Simulation summary

When tetragonal La2GaSi2 in P4/mbm is calculated with DFT-PBEsol, the unit cell volume (10 atoms) is 230.8 Å³.
When monoclinic SnGe5SiC in Pm is calculated with PET-OMAD-S (machine-learned potential), the unit cell volume is 163.5 Å³, the number of formula units Z is 1 and the volume per atom is 20.43 Å³.
We ran DFT-PBEsol on tetragonal ordered LiMg0.5Zn0.5As in P-4m2 and found that its unit cell volume is 108.9 Å³ and its number of atoms in the cell is 6.
We ran r2SCAN+rVV10 on tetragonal CsGaSnTe4 in P4/nbm and found that its unit cell volume (14 atoms) is 589.5 Å³.